First-principles data

CdGeAsP (space group #24); r2SCAN with spin–orbit coupling (remark: The undoped crystal's own electrons and holes change the coefficient by 10 μV/K or more up to 10¹⁸ per cm³ at 900 K, and the second set's often at heavier doping and lower temperature too. Those values hang on the gap, and on giving electrons and holes the same relaxation time. r2SCAN usually makes a gap too narrow. HSE06 gives these bands a gap of 1.07 eV); Seebeck coefficient S (undoped, DOS scattering, 600 K): -540 uV/K; Seebeck coefficient S (undoped, DOS scattering, 900 K): -349 uV/K
Ba2Sn (space group #62); HSE06 with spin–orbit coupling; Seebeck coefficient S (undoped, DOS scattering, 300 K): -332 uV/K; Seebeck coefficient S (undoped, DOS scattering, 600 K): -203 uV/K; Seebeck coefficient S (undoped, DOS scattering, 900 K): -172 uV/K
TeSe2 (space group P21); HSE06 with spin–orbit coupling; Seebeck coefficient S (undoped, DOS scattering, 600 K): 453 uV/K; Seebeck coefficient S (undoped, DOS scattering, 900 K): 348 uV/K
AgCoS2 (space group R-3m); r2SCAN with spin–orbit coupling (remark: The undoped crystal's own electrons and holes change the coefficient by 10 μV/K or more up to 10¹⁹ per cm³ at 600 K and up to 10²⁰ at 900 K, and the second set's often at heavier doping and lower temperature too. Those values, of which some even have their sign reversed, hang on the gap, and on giving electrons and holes the same relaxation time. r2SCAN usually makes a gap too narrow. HSE06 gives these bands a gap of 1.23 eV); Seebeck coefficient S (undoped, DOS scattering, 300 K): -848 uV/K; Seebeck coefficient S (undoped, DOS scattering, 600 K): -485 uV/K; Seebeck coefficient S (undoped, DOS scattering, 900 K): -348 uV/K